According to r2SCAN, intrinsic part, bands filled at 300 K, orthorhombic NaZnAl [#62] has a spin Hall conductivity in r2SCAN of 65 ħ/e S/cm and a spin Hall conductivity in r2SCAN with the spin along its own flow of 50 ħ/e S/cm.
According to HSE06, NiRh2ZrO6 [R3] has a calculated band gap of 3.37 eV.